Computed values

Formula, Space group, System, Theory, Result
triclinic NbSe₂Br₂, No. 2, Zr substituting for Nb (Zr_Nb), "r²SCAN+rVV10, against HSE06's band edges", ionisation energy of the defect's deepest level with respect to the closer band edge 0.50 eV; donor energy level below the bottom of the conduction band 1.66 eV; energy of the defect's acceptor level (E_VBM = 0) 1.35 eV; classical capture barrier 1.15 eV; acceptor-related emission peak energy 1.09 eV
tetragonal Zn₂TiO₄, -, Mg interstitial defect (Mgᵢ), "r²SCAN, against HSE06's band edges", ionisation energy of the defect's deepest level with respect to the closer band edge 0.62 eV